Calculated properties

1. Sr$_2$PdAuN (strontium palladium gold nitride) (P4/mmm): r2SCAN ratio of bulk to shear moduli (K/G) 2.12, longitudinal sound velocity 3.86 km s⁻¹, transverse sound velocity 2.08 km s⁻¹, v$_m$ 2.32 km s⁻¹, Debye temperature (Θ$_D$) 246 K, lower limit of lattice thermal conductivity 0.56 W m-1 K-1
2. Sr4N2Cl5 (Immm): r2SCAN+rVV10 shifted to the HSE06 gap theoretical absorption threshold measured from the band-gap energy 0.76 eV, direct absorption edge (α = 10 μm⁻¹) 2.31 eV, optical absorption coefficient for vertical transitions at a wavelength of 589 nm 0.033 per μm, η$_{max}$ of an ideal 0.5 μm thick solar cell (direct transitions only) 6.5 %
3. intermetallic Ti$_5$Rh$_6$Al (Immm): r2SCAN NN Rh–Al separation 2.58 Å, NN Ti–Rh separation 2.62 Å
4. tavorite-type V(PO$_4$)F, at T = 600 K: r2SCAN+U lattice thermal conductivity κ$_L$ of an individual 100 nm crystallite along the a axis 5.0 W m-1 K-1, lattice contribution to the thermal conductivity along b within one grain of size 100 nm 2.2 W m-1 K-1, c-axis lattice thermal conductivity of a single 100 nm grain 4.6 W m-1 K-1
5. cubic CaZrO3 (Pm-3m): MACE-MPA-0 (machine-learned potential) formation energy -3.22 eV per atom [measured: CaZrO3 (Pnma): formation enthalpy = -1766.9 kJ/mol (298 K)]
6. Tl$_3$YPu$_2$S$_6$ (thallium yttrium plutonium sulfide) (C2/m): r2SCAN+rVV10 hull distance 0.0 meV/atom, E$_{coh}$ per atom 4.70 eV per atom, density 7.21 g/cc, formation enthalpy with spin-orbit coupling -1.541 eV per atom
7. RbPaAs2O6 (R-3): r2SCAN electron density-of-states effective mass 45 m₀, CB effective density of states at 300 K 7.7e+21 cm^-3, energy separation to the next conduction band 0.32 eV, effective mass (holes) 3.1 m₀, hole density-of-states effective mass 9.2 m₀, effective density of states in the valence band at 300 K 7e+20 cm^-3
8. Fm-3m Cu(110) on Fd-3m La2Zr2O7(110): r2SCAN+rVV10 minimum interfacial distance 1.91 Å, interface dipole barrier 1.59 eV
9. Pd$_5$Sb$_2$Te$_2$ (C2/m): r2SCAN ω$_p$ 3.48 eV, square root of the mean-square Fermi velocity 4.92 ×10⁵ m/s, bulk resistivity × electron mean free path 21.8 ×10⁻¹⁶ Ω m², lowest plasma frequency ω$_p$ 2.93 eV, ω$_p$,max 3.96 eV, product of resistivity and electron mean free path along the most favourable axis 16.2 ×10⁻¹⁶ Ω m²
10. In$_2$HfO$_5$ (indium hafnium oxide) (Pnma): r2SCAN shear elastic modulus 64 GPa, Young's modulus 168 GPa
11. La$_2$AuGe (lanthanum gold germanide) (Fm$\bar{3}$m): PBEsol bulk elastic modulus 69 GPa
12. Hf$_2$Si (hafnium silicide) (I4/mcm): r2SCAN formation energy -0.79 eV per atom [measured: formation enthalpy = -190 kJ/mol (298 K)]
13. Cu3Au(111) on YOF(0001) (rhombohedral oxyfluoride structure): r2SCAN+rVV10 (remark: this method failed a lab check: a work of adhesion's change between two substrates) W$_{sep}$ 0.43 J/m², W$_{ad}$ (capped at 2γ_metal) 0.43 J/m², contact angle 137 deg
14. PbSnV$_2$O$_8$ (lead tin vanadium oxide) (C2/m): r2SCAN CBM effective mass 2.90 m₀
15. ScRhAl2 (Pnma): r2SCAN mean atoms-in-molecules (AIM) basin volume for Sc 11.7 Å³, mean atoms-in-molecules (AIM) basin volume for Rh 33.6 Å³, mean atoms-in-molecules (AIM) basin volume for Al 11.3 Å³
16. Ra$_2$CuMn(P$_2$O$_7$)$_2$ (P1): r2SCAN+U formation energy -2.64 eV per atom